- B3ReU (P63/mmc, #194): r2SCAN meta-GGA average imaginary part of the interband relative permittivity (800–2500 nm) 36
- FeNi3Ti8 (P4/mmm, #123): r2SCAN meta-GGA average imaginary part of the interband relative permittivity (800–2500 nm) 42
- Al3Sc4Sn (Pmm2, #25): r2SCAN meta-GGA average imaginary part of the interband relative permittivity (800–2500 nm) 25
- FeIr2Pt (I-4m2, #119): r2SCAN meta-GGA average imaginary part of the interband relative permittivity (800–2500 nm) 65
- Au5Sb (C2/m, #12): r2SCAN meta-GGA average imaginary part of the interband relative permittivity (800–2500 nm) 41
- Y2ScZn3 (P4/mmm): r2SCAN meta-GGA average imaginary part of the interband relative permittivity (800–2500 nm) 14
- CuNiRhSc (Pmmm, #47): r2SCAN meta-GGA average imaginary part of the interband relative permittivity (800–2500 nm) 21
- IrTiZn2 (P21/m, #11): r2SCAN meta-GGA average imaginary part of the interband relative permittivity (800–2500 nm) 31
- Pd2HfSn (Pmmn): r2SCAN meta-GGA average imaginary part of the interband relative permittivity (800–2500 nm) 26
- PSiW2 (P4mm, #99): r2SCAN meta-GGA average imaginary part of the interband relative permittivity (800–2500 nm) 21
- Ge2IrMg8 (C2/m, #12): r2SCAN meta-GGA average imaginary part of the interband relative permittivity (800–2500 nm) 24
- Hf2Pd2Al (P4/mbm): r2SCAN meta-GGA average imaginary part of the interband relative permittivity (800–2500 nm) 36
- ScPd2 (Pnma): r2SCAN meta-GGA average imaginary part of the interband relative permittivity (800–2500 nm) 28
- BaTiRuP2 (I-4m2): r2SCAN meta-GGA average imaginary part of the interband relative permittivity (800–2500 nm) 14
- CuGeRh (P4/nmm, #129): r2SCAN meta-GGA average imaginary part of the interband relative permittivity (800–2500 nm) 22
- Al3Ta2Zn3 (Pmmm, #47): r2SCAN meta-GGA average imaginary part of the interband relative permittivity (800–2500 nm) 19
- Mn2NbAl (P4/mmm): r2SCAN meta-GGA average imaginary part of the interband relative permittivity (800–2500 nm) 30
- Al8CaSc3 (R3m, #160): r2SCAN meta-GGA average imaginary part of the interband relative permittivity (800–2500 nm) 32
- HfInMg (P63/mmc, #194): r2SCAN meta-GGA average imaginary part of the interband relative permittivity (800–2500 nm) 29
- Co2RhZr5 (I4/mcm, #140): r2SCAN meta-GGA average imaginary part of the interband relative permittivity (800–2500 nm) 55
- ScPt5Ga (P4/mmm): r2SCAN meta-GGA average imaginary part of the interband relative permittivity (800–2500 nm) 25
- CoHf2Rh (P4/mmm, #123): r2SCAN meta-GGA average imaginary part of the interband relative permittivity (800–2500 nm) 28
- Rh2Sb3Sr3 (Cmcm, #63): r2SCAN+rVV10 average imaginary part of the interband relative permittivity (800–2500 nm) 18
- Ca2PtSn2 (C2/m): r2SCAN meta-GGA average imaginary part of the interband relative permittivity (800–2500 nm) 18